Calculated properties

Within HSE06, BaSr4O5 in C2/m is found to have an optical permittivity ε_opt of 3.44, a refractive index (RI) of 1.86, a Δn of 0.002, a normal-incidence reflectance below the band gap of 0.090 and a high-frequency polarizability α∞ of 19.3 Å³ per formula unit.